DFT results

Task: estimate the r2SCAN+rVV10 shifted to the HSE06 gap result for C7H4BrN3O2 (P21/c).
Answer: computed excess of the optical onset over the energy gap 0.00 eV, photon energy hν at the 10 per micron onset of direct absorption 2.63 eV, 589 nm absorption coefficient due to k-conserving transitions 0.00 per μm and ideal solar conversion efficiency of a 0.5 micron thick PV cell without phonon-assisted absorption 11.3 %

Task: estimate the r²SCAN result for Nb₂Ni₃Ir₃ (Pmmm).
Answer: DOS at EF 0.41 per eV per atom

Task: estimate the r2SCAN+rVV10 with HSE06 band edges result for the spinel ZnRh₂O₄(110)/tetragonal InGaAs₂(100) [zincblende (110)] interface.
Answer: VBO (ZnRh₂O₄ relative to InGaAs₂) -0.742 eV and CBO (ZnRh₂O₄ relative to InGaAs₂) 1.63 eV

Task: estimate the r2SCAN+rVV10 result for Rb2LiLaCl6 (Fm-3m).
Answer: chlorine 3p band centre (filled states only, valence band top at zero) -1.04 eV

Q: What does r2SCAN+rVV10 give for PbPt₂O₄ (P1̄) (wavelength: 633, thickness: 10)?
A: The minimum plasma energy over polarizations is 1.58 eV, the principal plasma energy ratio ħω_p,mid/ħω_p,max is 0.41, the reflectance (633 nm) is 30 %, the LSPR quality factor −ε′/ε″ (λ = 633 nm) is 0.00, the CIELAB lightness is 57 and the a* is 7.

Task: estimate the r2SCAN+rVV10 result for Cs3PaSe8 (I-42m).
Answer: mh* (ab plane) 1.4 m_e and mh* (∥ c) 1.9 m_e

Q: What does r2SCAN+rVV10 give for 1L MoSi₂N₄ contacted by Tl(0001)?
A: The unrelaxed separation energy per unit area is 0.329 J/m2, the vertical distance between the monolayer and the surface is 3.41 Å, the contact work function is 3.59 eV and the shift of the vacuum level caused by the 2D overlayer is -0.0499 eV.

Task: estimate the r2SCAN+rVV10 result for Cu₂HgGeTe₃S (Cm).
Answer: absorptive part of the interband relative permittivity at 3 eV 9.9 and absorptive part of the interband relative permittivity at 5 eV 9.0

Task: estimate the LDA result for ZnMoF6 (I4/mmm).
Answer: computed electronic band gap 0.00 eV

Q: What does r2SCAN+D3(BJ) give for HfSSe (P3m1) (biaxial ε∥ = +2%, (0001) plane)?
A: The V/N is 24.5 Å³ per atom.

Q: What does r2SCAN with HSE06 band edges give for Er3Si5 on Si(110), with segregated Te (remark: this method failed its lab check; 4f levels left out)?
A: The Schottky barrier to the conduction band is 0.36 eV and the Schottky barrier to the valence band is 0.76 eV.

Task: estimate the r2SCAN with spin–orbit coupling result for electrons in SiAsS3 (C2/m).
Answer: thermopower at 300 K for a doping level of 1e+18 cm⁻³ -563 μV K⁻¹, thermopower at 300 K for a doping level of 1e+19 cm⁻³ -368 μV K⁻¹, thermopower at 300 K for a doping level of 1e+20 cm⁻³ -191 μV K⁻¹ and thermopower at 300 K for a doping level of 1e+21 cm⁻³ -64 μV K⁻¹